DFT results

We ran r2SCAN+rVV10 on Lu4NH4 (space group P-3m1) and found that its formation energy per atom is -0.97 eV per atom.
We ran r²SCAN on Pb2LuSbO6 (space group R3) and found that its formation energy per atom is -2.06 eV per atom.